Computed values

compound; space group; theory; remark; result
BaTeS3; Pnma, #62; r2SCAN+rVV10 shifted to the HSE06 gap; -; "long-wavelength index of refraction 2.53; ε∞ 6.39; RI at 589 nm 2.75; optical birefringence (λ → ∞) 0.188; optical birefringence at 589 nm 0.252; Abbe no. 7.8"
TaBrCl4; P-1; r2SCAN+rVV10 shifted to the HSE06 gap; -; "long-wavelength index of refraction 2.06; ε∞ 4.23; RI at 589 nm 2.15; optical birefringence (λ → ∞) 0.090; optical birefringence at 589 nm 0.120; Abbe no. 15"
KVO(SO4)2; P212121; r2SCAN shifted to the HSE06 gap; -; "long-wavelength index of refraction 1.79; ε∞ 3.21; RI at 589 nm 1.86; optical birefringence (λ → ∞) 0.080; optical birefringence at 589 nm 0.139; Abbe no. 15"
RbCeTe4; P4/nbm; r2SCAN+rVV10 shifted to the HSE06 gap; -; "long-wavelength index of refraction 2.97; ε∞ 8.84; RI at 589 nm 3.60; optical birefringence (λ → ∞) 0.834; optical birefringence at 589 nm 1.382; direct absorption edge (α = 1 μm⁻¹) 1.24 eV"
BaSrTeSe; R3m, #160; r2SCAN+rVV10 shifted to the HSE06 gap; -; "long-wavelength index of refraction 2.27; ε∞ 5.16; RI at 589 nm 2.43; optical birefringence (λ → ∞) 0.009; optical birefringence at 589 nm 0.008; direct absorption edge (α = 1 μm⁻¹) 2.96 eV"
Na4USe5; I4/m, #87; r2SCAN+rVV10 shifted to the HSE06 gap; -; "long-wavelength index of refraction 2.62; ε∞ 6.88; RI at 589 nm 2.79; optical birefringence (λ → ∞) 0.069; optical birefringence at 589 nm 0.739; direct absorption edge (α = 1 μm⁻¹) 1.69 eV"
Mg2CrO2(BO3); Pbam, #55; r2SCAN+U shifted to the HSE06 gap; -; "long-wavelength index of refraction 1.80; ε∞ 3.23; RI at 589 nm 1.82; optical birefringence (λ → ∞) 0.046; optical birefringence at 589 nm 0.052; Abbe no. 48"
NaAuH3; P-1, #2; r2SCAN+rVV10 shifted to the HSE06 gap; -; "long-wavelength index of refraction 2.25; ε∞ 5.07; RI at 589 nm 2.53; optical birefringence (λ → ∞) 0.480; optical birefringence at 589 nm 0.839; direct absorption edge (α = 1 μm⁻¹) 2.71 eV"
KFeBr3; Pnma, #62; r2SCAN+U+rVV10 shifted to the HSE06 gap; -; "long-wavelength index of refraction 1.89; ε∞ 3.58; RI at 589 nm 1.94; optical birefringence (λ → ∞) 0.020; optical birefringence at 589 nm 0.023; Abbe no. 25"
BaFe2F8; C2, #5; r2SCAN+U shifted to the HSE06 gap; -; "long-wavelength index of refraction 1.57; ε∞ 2.45; RI at 589 nm 1.58; optical birefringence (λ → ∞) 0.023; optical birefringence at 589 nm 0.025; Abbe no. 43"
Rb2KTlF6; C2/m, #12; r2SCAN shifted to the HSE06 gap; -; "long-wavelength index of refraction 1.47; ε∞ 2.15; RI at 589 nm 1.48; optical birefringence (λ → ∞) 0.005; optical birefringence at 589 nm 0.005; Abbe no. 61"
RbTlNiBr6; P312, #149; r2SCAN+U+rVV10 shifted to the HSE06 gap; -; "long-wavelength index of refraction 1.96; ε∞ 3.83; RI at 589 nm 2.08; optical birefringence (λ → ∞) 0.083; optical birefringence at 589 nm 0.131; direct absorption edge (α = 1 μm⁻¹) 2.79 eV"
C13H12N4O7; P-1; r2SCAN+rVV10 shifted to the HSE06 gap; -; "long-wavelength index of refraction 1.86; ε∞ 3.45; RI at 589 nm 1.97; optical birefringence (λ → ∞) 0.617; optical birefringence at 589 nm 0.773; Abbe no. 7.6"
Li5Hf2F13; C2/m, #12; r2SCAN shifted to the HSE06 gap; -; "long-wavelength index of refraction 1.46; ε∞ 2.14; RI at 589 nm 1.47; optical birefringence (λ → ∞) 0.006; optical birefringence at 589 nm 0.006; Abbe no. 98"
C20H14Br2; P21/c, #14; r2SCAN+rVV10 shifted to the HSE06 gap; -; "long-wavelength index of refraction 2.01; ε∞ 4.05; RI at 589 nm 2.15; optical birefringence (λ → ∞) 0.240; optical birefringence at 589 nm 0.296; Abbe no. 8.0"
SrPbSiS4; P21/m, #11; r2SCAN shifted to the HSE06 gap + SOC; -; "long-wavelength index of refraction 2.48; ε∞ 6.15; RI at 589 nm 2.65; optical birefringence (λ → ∞) 0.083; optical birefringence at 589 nm 0.095; Abbe no. 11"
Nd3BeCrS7; P63, #173; r2SCAN shifted to the HSE06 gap; -; "long-wavelength index of refraction 2.62; ε∞ 6.85; RI at 589 nm 2.92; optical birefringence (λ → ∞) 0.042; optical birefringence at 589 nm 0.109; direct absorption edge (α = 1 μm⁻¹) 2.18 eV"
LiAgHgCl4; Imma, #74; r2SCAN shifted to the HSE06 gap; -; "long-wavelength index of refraction 1.93; ε∞ 3.74; RI at 589 nm 2.02; optical birefringence (λ → ∞) 0.028; optical birefringence at 589 nm 0.055; direct absorption edge (α = 1 μm⁻¹) 2.84 eV"
C3H5N5O6; P-1, #2; r2SCAN+rVV10 shifted to the HSE06 gap; -; "long-wavelength index of refraction 1.80; ε∞ 3.24; RI at 589 nm 1.88; optical birefringence (λ → ∞) 0.337; optical birefringence at 589 nm 0.459; Abbe no. 12"
CuCrW2O8; C2/c, #15; r2SCAN+U shifted to the HSE06 gap; -; "long-wavelength index of refraction 2.76; ε∞ 7.61; RI at 589 nm 3.53; optical birefringence (λ → ∞) 0.296; optical birefringence at 589 nm 0.824; direct absorption edge (α = 1 μm⁻¹) 1.76 eV"
Li2SrHfF8; I-4, #82; r2SCAN shifted to the HSE06 gap; -; "long-wavelength index of refraction 1.48; ε∞ 2.19; RI at 589 nm 1.49; optical birefringence (λ → ∞) 0.008; optical birefringence at 589 nm 0.009; Abbe no. 100"
C13H12N4O2S2; P-1, #2; r2SCAN+rVV10 shifted to the HSE06 gap; -; "long-wavelength index of refraction 1.85; ε∞ 3.40; RI at 589 nm 1.90; optical birefringence (λ → ∞) 0.296; optical birefringence at 589 nm 0.340; Abbe no. 21"
CaSc2Te4; Cmcm, #63; r2SCAN+rVV10 shifted to the HSE06 gap; -; "long-wavelength index of refraction 3.11; ε∞ 9.69; RI at 589 nm 3.91; optical birefringence (λ → ∞) 0.077; optical birefringence at 589 nm 0.314; direct absorption edge (α = 1 μm⁻¹) 1.38 eV"
Dy2CdS4; Fd-3m, #227; r2SCAN+rVV10 shifted to the HSE06 gap; 4f levels left out; "long-wavelength index of refraction 2.35; ε∞ 5.54; RI at 589 nm 2.52; direct absorption edge (α = 1 μm⁻¹) 3.14 eV; theoretical E_onset − Eg 1.12 eV; direct absorption edge (α = 10 μm⁻¹) 3.77 eV"